Calculated properties

1. silver hafnium telluride (Ag4HfTe4) (I-42m), mobile electrons: r2SCAN+SOC thermoelectric power at 600 K and a carrier density of 1e+18 cm⁻³ -677 μV K⁻¹, thermoelectric power at 600 K and a carrier density of 1e+19 cm⁻³ -479 μV K⁻¹, thermoelectric power at 600 K and a carrier density of 1e+20 cm⁻³ -283 μV K⁻¹, thermoelectric power at 600 K and a carrier density of 1e+21 cm⁻³ -103 μV K⁻¹
2. calcium niobium oxynitride (CaNbO2N) (Pmc21), mobile electrons: HSE06+SOC thermoelectric power at 600 K and a carrier density of 1e+18 cm⁻³ -719 μV K⁻¹, thermoelectric power at 600 K and a carrier density of 1e+19 cm⁻³ -521 μV K⁻¹, thermoelectric power at 600 K and a carrier density of 1e+20 cm⁻³ -327 μV K⁻¹, thermoelectric power at 600 K and a carrier density of 1e+21 cm⁻³ -147 μV K⁻¹
3. orthorhombic lanthanum dititanate (Cmc21), valence-band holes: HSE06+SOC thermoelectric power at 600 K and a carrier density of 1e+18 cm⁻³ 771 μV K⁻¹, thermoelectric power at 600 K and a carrier density of 1e+19 cm⁻³ 573 μV K⁻¹, thermoelectric power at 600 K and a carrier density of 1e+20 cm⁻³ 375 μV K⁻¹, thermoelectric power at 600 K and a carrier density of 1e+21 cm⁻³ 182 μV K⁻¹
4. BaSr2Bi2 (P-3m1), holes: r2SCAN+SOC (remark: The undoped crystal's own electrons and holes change the coefficient by 10 μV/K or more up to 10¹⁸ per cm³ at 900 K, and the second set's often at heavier doping and lower temperature too. Those values hang on the gap, and on giving electrons and holes the same relaxation time. r2SCAN usually makes a gap too narrow. HSE06 gives these bands a gap of 1.01 eV) thermoelectric power at 600 K and a carrier density of 1e+18 cm⁻³ 620 μV K⁻¹, thermoelectric power at 600 K and a carrier density of 1e+19 cm⁻³ 423 μV K⁻¹, thermoelectric power at 600 K and a carrier density of 1e+20 cm⁻³ 240 μV K⁻¹, thermoelectric power at 600 K and a carrier density of 1e+21 cm⁻³ 107 μV K⁻¹
5. Cu2HgSnSe2S2 (Fmm2), electrons: HSE06+SOC thermoelectric power at 600 K and a carrier density of 1e+18 cm⁻³ -291 μV K⁻¹, thermoelectric power at 600 K and a carrier density of 1e+19 cm⁻³ -129 μV K⁻¹, thermoelectric power at 600 K and a carrier density of 1e+20 cm⁻³ -54 μV K⁻¹
6. half-Heusler DyNiBi, mobile electrons: HSE06 hybrid DFT thermoelectric power at 600 K and a carrier density of 1e+18 cm⁻³ 25 μV K⁻¹, thermoelectric power at 600 K and a carrier density of 1e+19 cm⁻³ -274 μV K⁻¹, thermoelectric power at 600 K and a carrier density of 1e+20 cm⁻³ -253 μV K⁻¹, thermoelectric power at 600 K and a carrier density of 1e+21 cm⁻³ -85 μV K⁻¹
7. Ag2HgSiSeS3 (Cm), electrons: r2SCAN+SOC (remark: The undoped crystal's own electrons and holes change the coefficient by 10 μV/K or more up to 10¹⁸ per cm³ at 900 K, and the second set's often at heavier doping and lower temperature too. Those values hang on the gap, and on giving electrons and holes the same relaxation time. r2SCAN usually makes a gap too narrow. HSE06 gives these bands a gap of 1.33 eV) thermoelectric power at 600 K and a carrier density of 1e+18 cm⁻³ -374 μV K⁻¹, thermoelectric power at 600 K and a carrier density of 1e+19 cm⁻³ -190 μV K⁻¹, thermoelectric power at 600 K and a carrier density of 1e+20 cm⁻³ -72 μV K⁻¹
8. C4H6AgN3O3S (P-1), valence-band holes: HSE06+SOC (remark: The holes are so heavy that they may hop rather than move in bands, which the calculation assumes) thermoelectric power at 600 K and a carrier density of 1e+18 cm⁻³ 807 μV K⁻¹, thermoelectric power at 600 K and a carrier density of 1e+19 cm⁻³ 608 μV K⁻¹, thermoelectric power at 600 K and a carrier density of 1e+20 cm⁻³ 410 μV K⁻¹, thermoelectric power at 600 K and a carrier density of 1e+21 cm⁻³ 209 μV K⁻¹
9. cadmium diarsenide (CdAs2) (I4122), valence-band holes: HSE06+SOC thermoelectric power at 600 K and a carrier density of 1e+18 cm⁻³ 623 μV K⁻¹, thermoelectric power at 600 K and a carrier density of 1e+19 cm⁻³ 426 μV K⁻¹, thermoelectric power at 600 K and a carrier density of 1e+20 cm⁻³ 241 μV K⁻¹, thermoelectric power at 600 K and a carrier density of 1e+21 cm⁻³ 79 μV K⁻¹
10. barium digermanate (BaGe2O5) (Cmce), mobile electrons: HSE06+SOC thermoelectric power at 600 K and a carrier density of 1e+18 cm⁻³ -442 μV K⁻¹, thermoelectric power at 600 K and a carrier density of 1e+19 cm⁻³ -250 μV K⁻¹, thermoelectric power at 600 K and a carrier density of 1e+20 cm⁻³ -91 μV K⁻¹
11. RbSc(SeO3)2 (P63mc), mobile electrons: r2SCAN+SOC thermoelectric power at 600 K and a carrier density of 1e+18 cm⁻³ -792 μV K⁻¹, thermoelectric power at 600 K and a carrier density of 1e+19 cm⁻³ -593 μV K⁻¹, thermoelectric power at 600 K and a carrier density of 1e+20 cm⁻³ -395 μV K⁻¹, thermoelectric power at 600 K and a carrier density of 1e+21 cm⁻³ -198 μV K⁻¹
12. gallium tin selenide (Ga2SnSe4) (Cccm), valence-band holes: r2SCAN+SOC thermoelectric power at 600 K and a carrier density of 1e+18 cm⁻³ 570 μV K⁻¹, thermoelectric power at 600 K and a carrier density of 1e+19 cm⁻³ 374 μV K⁻¹, thermoelectric power at 600 K and a carrier density of 1e+20 cm⁻³ 196 μV K⁻¹, thermoelectric power at 600 K and a carrier density of 1e+21 cm⁻³ 62 μV K⁻¹
13. RbAuF6 (R-3), holes: HSE06+SOC (remark: The holes are so heavy that they may hop rather than move in bands, which the calculation assumes) thermoelectric power at 600 K and a carrier density of 1e+18 cm⁻³ 853 μV K⁻¹, thermoelectric power at 600 K and a carrier density of 1e+19 cm⁻³ 654 μV K⁻¹, thermoelectric power at 600 K and a carrier density of 1e+20 cm⁻³ 456 μV K⁻¹, thermoelectric power at 600 K and a carrier density of 1e+21 cm⁻³ 253 μV K⁻¹
14. MgZnTe2 (P-4m2), holes: HSE06+SOC thermoelectric power at 600 K and a carrier density of 1e+18 cm⁻³ 594 μV K⁻¹, thermoelectric power at 600 K and a carrier density of 1e+19 cm⁻³ 396 μV K⁻¹, thermoelectric power at 600 K and a carrier density of 1e+20 cm⁻³ 208 μV K⁻¹, thermoelectric power at 600 K and a carrier density of 1e+21 cm⁻³ 73 μV K⁻¹
15. calcium tin telluride (Ca3SnTe4) (P4/mmm), valence-band holes: HSE06+SOC thermoelectric power at 600 K and a carrier density of 1e+18 cm⁻³ 455 μV K⁻¹, thermoelectric power at 600 K and a carrier density of 1e+19 cm⁻³ 258 μV K⁻¹, thermoelectric power at 600 K and a carrier density of 1e+20 cm⁻³ 81 μV K⁻¹
16. luzonite Ga3AlAs4 (P-43m), mobile electrons: r2SCAN+SOC thermoelectric power at 600 K and a carrier density of 1e+18 cm⁻³ -408 μV K⁻¹, thermoelectric power at 600 K and a carrier density of 1e+19 cm⁻³ -246 μV K⁻¹, thermoelectric power at 600 K and a carrier density of 1e+20 cm⁻³ -124 μV K⁻¹
17. Ca3TeSe2 (P-3m1), valence-band holes: HSE06+SOC thermoelectric power at 600 K and a carrier density of 1e+18 cm⁻³ 513 μV K⁻¹, thermoelectric power at 600 K and a carrier density of 1e+19 cm⁻³ 318 μV K⁻¹, thermoelectric power at 600 K and a carrier density of 1e+20 cm⁻³ 142 μV K⁻¹, thermoelectric power at 600 K and a carrier density of 1e+21 cm⁻³ 49 μV K⁻¹
18. barium bismuth indium selenide (Ba2BiInSe5) (Cmc21), valence-band holes: HSE06+SOC thermoelectric power at 600 K and a carrier density of 1e+18 cm⁻³ 619 μV K⁻¹, thermoelectric power at 600 K and a carrier density of 1e+19 cm⁻³ 421 μV K⁻¹, thermoelectric power at 600 K and a carrier density of 1e+20 cm⁻³ 228 μV K⁻¹, thermoelectric power at 600 K and a carrier density of 1e+21 cm⁻³ 59 μV K⁻¹
19. sodium yttrium oxide (NaYO2) (C2/c), mobile electrons: r2SCAN+SOC thermoelectric power at 600 K and a carrier density of 1e+18 cm⁻³ -674 μV K⁻¹, thermoelectric power at 600 K and a carrier density of 1e+19 cm⁻³ -476 μV K⁻¹, thermoelectric power at 600 K and a carrier density of 1e+20 cm⁻³ -282 μV K⁻¹, thermoelectric power at 600 K and a carrier density of 1e+21 cm⁻³ -115 μV K⁻¹
20. magnesium tantalum oxide (Mg3Ta2O8) (C2/c), valence-band holes: HSE06+SOC thermoelectric power at 600 K and a carrier density of 1e+18 cm⁻³ 804 μV K⁻¹, thermoelectric power at 600 K and a carrier density of 1e+19 cm⁻³ 605 μV K⁻¹, thermoelectric power at 600 K and a carrier density of 1e+20 cm⁻³ 407 μV K⁻¹, thermoelectric power at 600 K and a carrier density of 1e+21 cm⁻³ 214 μV K⁻¹
21. CdInPSe (R3m), mobile electrons: r2SCAN+SOC thermoelectric power at 600 K and a carrier density of 1e+18 cm⁻³ -274 μV K⁻¹, thermoelectric power at 600 K and a carrier density of 1e+19 cm⁻³ -113 μV K⁻¹
22. strontium calcium fluoride (SrCaF4) (R-3m), mobile electrons: HSE06+SOC thermoelectric power at 600 K and a carrier density of 1e+18 cm⁻³ -503 μV K⁻¹, thermoelectric power at 600 K and a carrier density of 1e+19 cm⁻³ -307 μV K⁻¹, thermoelectric power at 600 K and a carrier density of 1e+20 cm⁻³ -130 μV K⁻¹
23. Mo3Te2S4 (P3m1), mobile electrons: HSE06+SOC thermoelectric power at 600 K and a carrier density of 1e+18 cm⁻³ -2 μV K⁻¹, thermoelectric power at 600 K and a carrier density of 1e+19 cm⁻³ -3 μV K⁻¹, thermoelectric power at 600 K and a carrier density of 1e+20 cm⁻³ -5 μV K⁻¹, thermoelectric power at 600 K and a carrier density of 1e+21 cm⁻³ -32 μV K⁻¹
24. calcium zinc germanide (CaZnGe) (P-6m2), valence-band holes: r2SCAN+SOC (remark: The undoped crystal's own electrons and holes change the coefficient by 10 μV/K or more up to 10²¹ per cm³ at 300 K, up to 10²¹ at 600 K and up to 10²¹ at 900 K, and the second set's often at heavier doping and lower temperature too. Those values, of which some even have their sign reversed, hang on the overlap, and on giving electrons and holes the same relaxation time. r2SCAN can close a real gap. HSE06 gives these bands no gap) thermoelectric power at 600 K and a carrier density of 1e+18 cm⁻³ -7 μV K⁻¹, thermoelectric power at 600 K and a carrier density of 1e+19 cm⁻³ -7 μV K⁻¹, thermoelectric power at 600 K and a carrier density of 1e+20 cm⁻³ -6 μV K⁻¹, thermoelectric power at 600 K and a carrier density of 1e+21 cm⁻³ 10 μV K⁻¹